Simulation summary

We ran PBE0 on fluorite CaF2 and found that its total spin moment per formula unit is 0.00 μB.
When NbSbO5 (C2) is calculated with hybrid DFT (HSE06), the total spin moment per formula unit is 0.00 μB.
We ran DFT (r2SCAN) on Mg3In2O6 (C2/m, monoclinic) and found that its total spin moment per formula unit is 0.00 μB.
When K2BaAg2(CN)4 (I-4m2) is calculated with DFT (r2SCAN), the total spin moment per formula unit is 0.00 μB.